First-principles data

## MgPdIn [I4mm]
DFT-r2SCAN results
elastic stiffness C11: 117 GPa
elastic stiffness C12: 89.4 GPa
elastic stiffness C13: 68.9 GPa
elastic stiffness C33: 116 GPa
elastic stiffness C44: 61.8 GPa
elastic stiffness C66: 53.1 GPa

## Al2 Ga1 Ir2 Pd1 Ti3 [Amm2, no. 38]
DFT-r2SCAN results
elastic stiffness C11: 257 GPa
elastic stiffness C12: 124 GPa
elastic stiffness C13: 117 GPa
elastic stiffness C22: 303 GPa
elastic stiffness C23: 151 GPa
elastic stiffness C33: 308 GPa

## C20H12N2O4Pb [P-1]
r2SCAN+rVV10 results
elastic stiffness C44: 4.2 GPa
elastic stiffness C55: 3.0 GPa
elastic stiffness C66: 10.5 GPa
elastic stiffness C14: 0.0 GPa
elastic stiffness C15: 1.3 GPa
elastic stiffness C16: 1.1 GPa

## CaGa4O7 [Pmn21]
DFT-r2SCAN results
elastic stiffness C11: 82.4 GPa
elastic stiffness C12: 1.4 GPa
elastic stiffness C13: 7.4 GPa
elastic stiffness C22: 41.1 GPa
elastic stiffness C23: -7.7 GPa
elastic stiffness C33: 70.4 GPa

## Co5 Mg1 Ni1 O12 [P1, no. 1]
r2SCAN+U+rVV10 results
elastic stiffness C44: 20.7 GPa
elastic stiffness C55: 20.1 GPa
elastic stiffness C66: 129 GPa
elastic stiffness C14: -0.4 GPa
elastic stiffness C15: -3.0 GPa
elastic stiffness C16: -2.0 GPa

## Al1 Fe1 In2 O6 [R3, no. 146]
r2SCAN+U results
elastic stiffness C15: 5.5 GPa

## LaMg2Cu [Cmcm]
DFT-r2SCAN results
elastic stiffness C11: 73.0 GPa
elastic stiffness C12: 36.6 GPa
elastic stiffness C13: 39.8 GPa
elastic stiffness C22: 81.9 GPa
elastic stiffness C23: 30.0 GPa
elastic stiffness C33: 70.5 GPa

## Mn2AsP [P-6m2]
DFT-r2SCAN results
elastic stiffness C11: 128 GPa
elastic stiffness C12: 34.3 GPa
elastic stiffness C13: 50.2 GPa
elastic stiffness C33: 144 GPa
elastic stiffness C44: 71.8 GPa